Simulation summary

Crystal; Symmetry; Method; Effective hole mass 4° away from the [01−1] direction [m0]; Valence-band hole effective mass at an angle of 5° to the reciprocal axis a* [m0]
triclinic C11H12ClN3O; P-1; r2SCAN+rVV10; 4.5; 33